Computed values

C2GdI2Y (Cm) | r2SCAN+rVV10 | total magnetic moment per atom: 0.00 μB/atom
BCu4P (P4/mmm) | SevenNet-l3i5 (machine-learned potential) | min. optical phonon freq. at Γ (imag. as negative): 106.8 cm⁻¹
Ba3MnFe2O8 (P-3m1) | r2SCAN+U | avg. Bader charge (Ba): 1.58 e | avg. Bader charge (Mn): 1.98 e | avg. Bader charge (Fe): 1.73 e | avg. Bader charge (O): -1.27 e
spinel cobalt chromite (Fd-3m) | PBEsol+U | ε(0): 11.2
Ba2LuUO6 (I4/m) | r2SCAN+U | E_hull: 0.0 meV/atom | density: 8.07 g/cm³
Bi2LaS6Sr (P21/c) | r2SCAN+rVV10 | single-crystal elastic constant C46: 0.7 GPa
C3H8BrNPd (P21/c) | r2SCAN+rVV10 | electron occupation of the 2p subshell per carbon atom: 3.0 | centre of gravity of the occupied C 2p states with respect to the top of the valence band: -4.47 eV | electron occupation of the 4p subshell per bromine atom: 5.6 | centre of gravity of the occupied Br 4p states with respect to the top of the valence band: -1.36 eV
BrSb2Te (R-3m) | r2SCAN+rVV10 | theoretical smallest direct band-gap energy E_g,dir: 0.17 eV
Ti3TaSe8 (P-3m1) | rev-vdW-DF2 | enthalpy of formation: -1.07 eV per atom
In3AlAs4 (P-43m) | r2SCAN+rVV10 | hydrostatic pressure coefficient of the energy gap: 97.9 meV/GPa | theoretical hydrostatic deformation potential of the gap (dE_g/dlnV): -6.30 eV | theoretical direct-gap volume deformation potential a_V: -6.30 eV | B: 64.4 GPa
AlAsO6Sr2 (Fm-3m), +2% uniaxial strain along [111] | PBEsol | energy relative to the unstrained structure: 4.575 meV/atom | uniaxial tensile stress (negative in compression): 7.016 GPa
Ba3(O2)7 (Amm2) | r2SCAN+rVV10 | density: 4.18 g/cm³ | energy relative to competing phases: 40 meV/atom | crystal binding energy relative to isolated atoms: 3.88 eV per atom | density of states at the Fermi level: 0.14 per eV per atom
EuCu4As2 (R-3m) | r2SCAN+U | avg. spin mag. moment per Eu (own + induced): 7.08 Bohr magnetons
Nb4S9Ti(0001) surface (P63/mmc), slab: large | learned potential, on a structure that it relaxed and DFT didn't | machine-learning force field (MLFF) adsorption energy ΔE_ads of H at a geometry relaxed only with the MLFF: -0.27 eV | machine-learning force field (MLFF) adsorption energy ΔE_ads of N at a geometry relaxed only with the MLFF: -0.23 eV | adsorption energy of H relative to that of N from a machine-learned potential, on a structure relaxed with that potential rather than DFT: -0.04 eV
Co3Ir5Nb4 (P2/m) | PBEsol | enthalpy of formation: -0.29 eV per atom
AsErTe (Pnma) | r2SCAN | bulk modulus K: 72 GPa